According to DFT-PBEsol, Al3Ir3TiHf2Mg3 in Imm2 (remark: doubtful) has an orientationally averaged electronic relative permittivity ε_r,∞ of 19.19 and a long-wavelength index of refraction (isotropic average) of 4.381.

At the DFT-PBEsol level, Rh3InNa4Se8 in R-3m (remark: doubtful) shows an orientationally averaged electronic relative permittivity ε_r,∞ of 12.32 and a long-wavelength index of refraction (isotropic average) of 3.510.

At the DFT-PBEsol level, Zn4MgSe4Te in Imm2 (remark: doubtful) shows an orientationally averaged electronic relative permittivity ε_r,∞ of 7.165, a direction-averaged lattice contribution to the thermal conductivity at 300 K of 8.114 W/m-K, an average κ_L at 300 K (isotopically pure) of 8.399 W/m-K and a long-wavelength index of refraction (isotropic average) of 2.677.

At the DFT-r2SCAN level, AlGaInBP4 in I-4 shows an orientationally averaged electronic relative permittivity ε_r,∞ of 9.495 and a long-wavelength index of refraction (isotropic average) of 3.081.

According to N12, AuCsO in Cmcm has an orientationally averaged electronic relative permittivity ε_r,∞ of 3.336 and a long-wavelength index of refraction (isotropic average) of 1.827.

According to r2SCAN+D3(BJ)-ATM, BiMgS2I in C2/m (remark: doubtful: differences from other cells or methods may come from unequal k-meshes, smearings or other settings) has an orientationally averaged electronic relative permittivity ε_r,∞ of 6.952.

At the DFT-r2SCAN level, Li2CdSiS3Te in Cm shows an orientationally averaged electronic relative permittivity ε_r,∞ of 5.031 and a long-wavelength index of refraction (isotropic average) of 2.243.

According to r2SCAN+D3(BJ)-ATM, HfCaSiO5 in C2/c has an orientationally averaged electronic relative permittivity ε_r,∞ of 3.342 and a long-wavelength index of refraction (isotropic average) of 1.828.